Computed values

| Formula | Symmetry | Method | Result |
|---|---|---|---|
| RbNa2CrO4 | I-42m | r2SCAN+U | distance to the next valence band of its spin 2.37 eV |
| La3Co2O9 | Cc | r2SCAN+U | distance to the next valence band of its spin 0.00 eV |
| double perovskite Ba2TmRuO6 | - | r2SCAN | distance to the next valence band of its spin 0.28 eV |
| CrTiAsO6 | P-31c | r2SCAN+U | distance to the next valence band of its spin 0.00 eV |
| diamminenickel(II) chloride (Ni(NH3)2Cl2) | C2/m | r2SCAN+U+rVV10 | distance to the next valence band of its spin 0.36 eV |
| C24H24MnN6O10 | P-1 | r2SCAN+rVV10 | distance to the next valence band of its spin 0.61 eV; distance to the valence top of the other spin 1.88 eV |
| SrRuF6 | P-1 | r2SCAN | distance to the next valence band of its spin 0.71 eV |
| MnGa2AlS6 | C2/c | r2SCAN | distance to the next valence band of its spin 0.07 eV |
| Tl2Ni(SeO3)2 | C2/m | r2SCAN+U+rVV10 | distance to the next valence band of its spin 0.11 eV |
| K3Sr(PO4)2 | C2/m | r2SCAN | distance to the next valence band of its spin 0.00 eV |
| Rb2NpS4 | I4/mmm | r2SCAN+rVV10 | distance to the next valence band of its spin 0.05 eV |
| Rb2UTe2Se | C2/m | r2SCAN+rVV10 | distance to the next valence band of its spin 0.03 eV |
| Cs2BaCu2F7 | I4/mmm | r2SCAN | distance to the next valence band of its spin 0.07 eV |
| C6H10CoN2O8 | C2/c | r2SCAN+U+rVV10 | distance to the next valence band of its spin 0.22 eV |
| copper(II) metaphosphate (CuP2O6) | C2/c | r2SCAN | distance to the next valence band of its spin 0.09 eV |
| Li3TcO4 | Pmmn | r2SCAN | distance to the next valence band of its spin 0.00 eV |
| alpha-cobalt(II) sulfate | - | r2SCAN+U | distance to the next valence band of its spin 0.00 eV |
| LiAgNpCl6 | P-31c | r2SCAN+rVV10 | distance to the next valence band of its spin 0.01 eV |
| NiTeF6 | R-3 | r2SCAN+U | distance to the next valence band of its spin 0.15 eV |
| Cs2GdScS4 | P-3m1 | r2SCAN+rVV10 | distance to the next valence band of its spin 0.00 eV |
| manganese(II) titanate (MnTiO3) | C2/m | r2SCAN+U | distance to the next valence band of its spin 0.04 eV |
| BaCrSn2F8 | P-1 | r2SCAN+U+rVV10 | distance to the next valence band of its spin 0.23 eV |
| Tl3RuBr7 | P1 | r2SCAN+rVV10 | distance to the next valence band of its spin 0.25 eV |
| CrVO4-type titanium(III) phosphate | - | r2SCAN+U | distance to the next valence band of its spin 0.00 eV |
| Nb3V(PO4)6 | P1 | r2SCAN+U | distance to the next valence band of its spin 0.00 eV; distance to the valence top of the other spin 1.93 eV |
| Ba3MgMo2O9 | C2 | r2SCAN+U | distance to the next valence band of its spin 0.08 eV |
| C8H12MnN2O4S | Pmc21 | r2SCAN+rVV10 | distance to the next valence band of its spin 0.04 eV |
| La2MnCrO6 | P-1 | r2SCAN+U | distance to the next valence band of its spin 0.02 eV |
| TlMnCr2O8 | C2/m | r2SCAN+U | distance to the next valence band of its spin 0.56 eV |
| K2RhO3 | P63/mcm | r2SCAN | distance to the next valence band of its spin 0.00 eV |
| K2CrHf2Se6 | C2/m | r2SCAN+rVV10 | distance to the next valence band of its spin 1.11 eV |
| Cu6SnO8 | Fm-3m | r2SCAN | distance to the next valence band of its spin 0.05 eV |